1. a-SiNH (atomic ratio Si:N:H = 48:40:12, 2.403 g/cm3): r2SCAN+rVV10 (remark: a learned potential made the glass) E 145.724 GPa, mean bond length 1.880 angstrom, energy of formation ΔE_f -0.652 eV per atom, p -2.876 GPa
2. Pb3ZrTi2O9 (Pmm2), Zr vacancy, in the growth that favours it most: r2SCAN with HSE06 band edges (remark: further charges may be stable) ΔH_f (E_F = E_VBM + E_g/2) 0.31 eV
3. Na2MnGe2Se6 (I4/mcm): r2SCAN+rVV10 average atomic basin volume of sodium from Bader analysis 10.8 Å³, average atomic basin volume of manganese from Bader analysis 15.0 Å³, average atomic basin volume of germanium from Bader analysis 14.9 Å³, average atomic basin volume of selenium from Bader analysis 35.8 Å³
4. Rh3Ga (Pmmn, No. 59): r²SCAN imaginary part of the interband dielectric function at 3 eV 19, imaginary part of the interband dielectric function at 5 eV 6.8
5. InAl2F9 (P321, No. 150): r2SCAN shifted to the HSE06 gap n_∞ 1.40, high-frequency dielectric constant 1.96, RI at 589 nm 1.41, long-wavelength birefringence 0.011, birefringence at a wavelength of 589 nm 0.011, V-number 110
6. SrNiSn4 (Cmcm, No. 63): r²SCAN mean Bader effective charge Q_B of Sr 1.35 e, mean Bader effective charge Q_B of Ni -0.50 e, mean Bader effective charge Q_B of Sn -0.21 e
7. LiO (P42/mnm), at 3 GPa: PBEsol static relative permittivity 6.3
8. Rh6ZnAs4 (P-6m2, No. 187): r²SCAN real permittivity ε′ at 633 nm 6.1, imaginary part of the dielectric constant at a wavelength of 633 nm 20